Simulation summary

Q: What does r2SCAN meta-GGA give for cubic MgRhIrZn [#216]?
A: The energy above hull (E_hull) is 93 meV atom⁻¹, the E_coh is 4.27 eV atom⁻¹, the density of states at the Fermi level is 0.58 per eV per atom, the bare electronic specific heat coefficient γ is 5.44 mJ/(mol K²), the mass density is 11.4 g cm⁻³ and the formation energy with SOC is -0.329 eV atom⁻¹.

Q: What does r2SCAN meta-GGA give for orthorhombic La₃Fe₂Si₇ [#65]?
A: The energy above hull (E_hull) is 156 meV atom⁻¹, the E_coh is 4.92 eV atom⁻¹, the density of states at the Fermi level is 0.38 per eV per atom, the bare electronic specific heat coefficient γ is 10.7 mJ/(mol K²) and the mass density is 5.30 g cm⁻³.

Task: estimate the r2SCAN meta-GGA result for orthorhombic AmTaO₂N [#40].
Answer: energy above hull (E_hull) 13 meV atom⁻¹, E_coh 6.71 eV atom⁻¹, density of states at the Fermi level 0.12 per eV per atom, bare electronic specific heat coefficient γ 1.35 mJ/(mol K²), mass density 12.11 g cm⁻³ and formation energy with SOC -2.550 eV atom⁻¹

Q: What does r2SCAN meta-GGA give for Heusler Co₂NbGa?
A: The energy above hull (E_hull) is 0.0 meV atom⁻¹, the E_coh is 5.03 eV atom⁻¹, the density of states at the Fermi level is 0.20 per eV per atom, the bare electronic specific heat coefficient γ is 1.88 mJ/(mol K²) and the mass density is 8.96 g cm⁻³.

Q: What does PBEsol+DMFT give for Co5In2Ni [Cm]?
A: The γ is 142.32 mJ/(mol K²).

Q: What does r2SCAN meta-GGA give for tetragonal PrRu₂P₂ [#139]?
A: The constant-volume heat capacity at 50 K is 30.5 J/(mol K), the constant-volume heat capacity at 100 K is 63.0 J/(mol K), the constant-volume heat capacity at 200 K is 98.5 J/(mol K), the constant-volume heat capacity at 298 K is 111.5 J/(mol K), the constant-volume heat capacity at 600 K is 121.0 J/(mol K) and the constant-volume heat capacity at 1000 K is 123.5 J/(mol K).

Q: What does r2SCAN meta-GGA give for Sc8IrAg2 [C2/m]?
A: The energy above hull (E_hull) is 12 meV atom⁻¹, the E_coh is 4.45 eV atom⁻¹, the density of states at the Fermi level is 0.44 per eV per atom, the bare electronic specific heat coefficient γ is 11.6 mJ/(mol K²), the mass density is 5.39 g cm⁻³ and the formation energy with SOC is -0.349 eV atom⁻¹.

Q: What does r2SCAN meta-GGA give for cubic Co₃Si [#225]?
A: The energy above hull (E_hull) is 0.0 meV atom⁻¹, the E_coh is 4.95 eV atom⁻¹, the density of states at the Fermi level is 0.70 per eV per atom, the bare electronic specific heat coefficient γ is 6.64 mJ/(mol K²) and the mass density is 7.99 g cm⁻³.

Q: What does r2SCAN meta-GGA give for orthorhombic Y₃Zn₁₁ [#71]?
A: The energy above hull (E_hull) is 0.0 meV atom⁻¹, the E_coh is 2.42 eV atom⁻¹, the density of states at the Fermi level is 0.41 per eV per atom, the bare electronic specific heat coefficient γ is 13.6 mJ/(mol K²) and the mass density is 6.71 g cm⁻³.

Q: What does PBEsol+DMFT give for monoclinic NiFe₂Se₄ [#12] ((001)-plane biaxial strain: -1.5%)?
A: The γ is 97.86 mJ/(mol K²).

Task: estimate the r2SCAN meta-GGA result for tetragonal Mg₆ZnGa [#139].
Answer: energy above hull (E_hull) 54 meV atom⁻¹, E_coh 1.86 eV atom⁻¹, density of states at the Fermi level 0.36 per eV per atom, bare electronic specific heat coefficient γ 6.80 mJ/(mol K²) and mass density 2.87 g cm⁻³

Task: estimate the r2SCAN meta-GGA result for Ag3Zn8 [C2/m].
Answer: energy above hull (E_hull) 36 meV atom⁻¹, E_coh 1.86 eV atom⁻¹, density of states at the Fermi level 0.21 per eV per atom, bare electronic specific heat coefficient γ 5.4 mJ/(mol K²) and mass density 8.62 g cm⁻³

Q: What does r2SCAN meta-GGA give for melt-quenched amorphous Ir₃₉Ti₃₃Zr₂₈ (at.%) (remark: a learned potential made the glass)?
A: The vibrational entropy at room temperature is 4.45 k_B per atom and the zero-point energy is 28.2 meV atom⁻¹.

Task: estimate the r2SCAN meta-GGA result for hexagonal Sr₃Ga₂Al₃ [#194].
Answer: energy above hull (E_hull) 0.0 meV atom⁻¹, E_coh 3.16 eV atom⁻¹, density of states at the Fermi level 0.38 per eV per atom, bare electronic specific heat coefficient γ 7.20 mJ/(mol K²) and mass density 3.95 g cm⁻³

Task: estimate the r2SCAN meta-GGA result for monoclinic Cu₂CdSiSe₃S [#8].
Answer: constant-volume heat capacity at 50 K 67.2 J/(mol K), constant-volume heat capacity at 100 K 124.0 J/(mol K), constant-volume heat capacity at 200 K 169.6 J/(mol K), constant-volume heat capacity at 298 K 184.0 J/(mol K), constant-volume heat capacity at 600 K 195.2 J/(mol K) and constant-volume heat capacity at 1000 K 198.4 J/(mol K)

Q: What does r2SCAN meta-GGA give for tetragonal WNiRhPt [#119]?
A: The energy above hull (E_hull) is 0.0 meV atom⁻¹, the E_coh is 6.19 eV atom⁻¹, the density of states at the Fermi level is 0.55 per eV per atom, the bare electronic specific heat coefficient γ is 5.20 mJ/(mol K²), the mass density is 16.38 g cm⁻³ and the formation energy with SOC is -0.249 eV atom⁻¹.